First-principles data

Task: estimate the PBEsol result for Be<sub>4</sub>IrIn [F-43m] (remark: without LO-TO splitting).
Answer: top optical phonon 670 cm⁻¹

Q: What does PBEsol give for ordered In<sub>0.4</sub>Al<sub>0.6</sub>P [I-4m2] (remark: without LO-TO splitting)?
A: The top optical phonon is 447 cm⁻¹.

Q: What does PET-OMAD-S (machine-learned potential) give for ordered Sn<sub>0.25</sub>Si<sub>0.75</sub> [R3m] (in the GeSi<sub>3</sub> lattice) (remark: without LO-TO splitting)?
A: The top optical phonon is 528 cm⁻¹.

Task: estimate the PBEsol result for Nb<sub>5</sub>In [P4/mmm] (under biaxial strain of +3.6% in the (001) plane) (remark: without LO-TO splitting).
Answer: top optical phonon 227 cm⁻¹

Task: estimate the PBEsol result for Rh2Sn3Pb [Fmm2] (at 3 GPa) (remark: without LO-TO splitting).
Answer: top optical phonon 233 cm⁻¹

Q: What does SevenNet-l3i5 (machine-learned potential) give for MnCo<sub>2</sub>PdNi<sub>4</sub> [P-4m2] (remark: without LO-TO splitting)?
A: The top optical phonon is 269 cm⁻¹.

Task: estimate the PET-OMat-S (machine-learned potential) result for CoAu [P4/nmm] (remark: without LO-TO splitting).
Answer: top optical phonon 235 cm⁻¹

Task: estimate the LDA result for IrSi [P4/nmm] (remark: without LO-TO splitting).
Answer: top optical phonon 390 cm⁻¹

Q: What does r2SCAN give for Ba<sub>3</sub>Sc<sub>2</sub>O<sub>6</sub> [I4/mmm] (remark: without LO-TO splitting)?
A: The top optical phonon is 636 cm⁻¹.

Q: What does MACE-MPA-0 (machine-learned potential) give for ordered Ga<sub>0.4</sub>Al<sub>0.6</sub>P<sub>0.6</sub>As<sub>0.4</sub> [R3m] (remark: without LO-TO splitting)?
A: The top optical phonon is 433 cm⁻¹.

Q: What does HSE06 give for VAl<sub>3</sub> [Pm-3m] (P = 12 GPa) (remark: without LO-TO splitting)?
A: The top optical phonon is 427 cm⁻¹.

Task: estimate the r2SCAN+U result for AlV<sub>2</sub>O<sub>4</sub> [I4<sub>1</sub>/amd] (remark: has imaginary modes; without LO-TO splitting).
Answer: top optical phonon 759 cm⁻¹